Simulation summary

1. Re2Ru5B13 (#187): r2SCAN centroid of the occupied ruthenium d states -4.23 eV